First-principles data

According to r2SCAN+SOC, C13H16BF2NO3 [P1] has a valence spin splitting of 0.00 meV and a conduction spin splitting of 0.00 meV.

At the r2SCAN+SOC level, C13H13NO3 [P2_1] shows a valence spin splitting of 0.00 meV and a conduction spin splitting of 0.00 meV.